When Al₃KGe₂O₉ (No. 194) is calculated with r²SCAN, the Ge–O nearest-neighbor distance is 1.75 Å, the Al–O nearest-neighbor distance is 1.83 Å and the K–O nearest-neighbor distance is 2.80 Å.
We ran r²SCAN on Sn₂Ir₂La (No. 11) and found that its Ir–Sn nearest-neighbor distance is 2.61 Å, its d_NN(Ir–Ir) is 2.66 Å and its La–Ir nearest-neighbor distance is 2.97 Å.
When InAg₂Ca₂ (No. 71) is calculated with r²SCAN, the d_NN(Ag–Ag) is 2.75 Å, the Ag–In nearest-neighbor distance is 2.85 Å and the Ca–Ag nearest-neighbor distance is 3.14 Å.
We ran r2SCAN+U on Ir₄NiCa₁₅O₂₄ (No. 3) and found that its Ir–O nearest-neighbor distance is 1.98 Å, its Ni–O nearest-neighbor distance is 2.11 Å and its Ca–O nearest-neighbor distance is 2.29 Å.
When RhFe₂Sc₆ (No. 71) is calculated with r²SCAN, the d_NN(Fe–Fe) is 2.11 Å, the Sc–Fe nearest-neighbor distance is 2.60 Å and the Sc–Rh nearest-neighbor distance is 2.64 Å.
We ran r²SCAN on ZnAgRu (No. 129) and found that its d_NN(Ru–Ru) is 2.56 Å, its Ru–Zn nearest-neighbor distance is 2.67 Å and its Ag–Zn nearest-neighbor distance is 2.79 Å.
When Fe₂LaAs₂ (No. 139) is calculated with r²SCAN, the Fe–As nearest-neighbor distance is 2.42 Å and the La–As nearest-neighbor distance is 3.23 Å.
We ran r²SCAN on RuInZn₂O₆ (No. 15) and found that its Ru–O nearest-neighbor distance is 1.89 Å, its Zn–O nearest-neighbor distance is 1.92 Å and its In–O nearest-neighbor distance is 2.12 Å.
We ran r²SCAN on EuCsTe₃O₈ (No. 2) and found that its Te–O nearest-neighbor distance is 1.85 Å, its Eu–O nearest-neighbor distance is 2.30 Å and its Cs–O nearest-neighbor distance is 3.11 Å.
When YBr₂F (No. 71) is calculated with r2SCAN+rVV10, the Y–F nearest-neighbor distance is 2.15 Å and the Y–Br nearest-neighbor distance is 2.81 Å.
When Ti₃PdTe₆ (No. 148) is calculated with r²SCAN, the Ti–Te nearest-neighbor distance is 2.77 Å and the Pd–Te nearest-neighbor distance is 2.80 Å.
We ran r2SCAN+rVV10 on PuSrLiBr₆ (No. 163) and found that its Li–Br nearest-neighbor distance is 2.74 Å, its Pu–Br nearest-neighbor distance is 2.87 Å and its Sr–Br nearest-neighbor distance is 3.04 Å.